Calculated properties

Li2SiSe2S (Cmc21) by vdW-DF2 -> conventional cell volume 552.0 Å³, number of formula units Z 4
Tc₂AgRbO₈ (C2/m, #12) by r2SCAN -> conventional cell volume (Z = 2) 403.2 Å³